Simulation summary

| compound | space group | system | method | result | lab value |
|---|---|---|---|---|---|
| cubic BiIn2 | Fm-3m, cubic | in the AuIn2 lattice | DFT-LDA | average Fermi velocity 8.330 10⁵ m/s | - |
| orthorhombic TiV2S4 | Pmna, orthorhombic | - | r2SCAN meta-GGA | mass density 3.94 g/cm³; ΔE vs. competing phases 22 meV/atom; cohesive energy Ec 5.10 eV atom⁻¹ | - |
| cubic cobalt(II) sulfide | F-43m, cubic | - | r2SCAN+rVV10 | mass density 4.34 g/cm³; cohesive energy Ec 4.53 eV atom⁻¹ | CoS (P63/mmc): density = 5.95 g/cm³, cohesive energy = 805 kJ/mol (heats of formation) |
| trigonal TaVC2 | P-3m1, trigonal | - | LDA+SOC | average volume per atom 10.2 Å³/atom | - |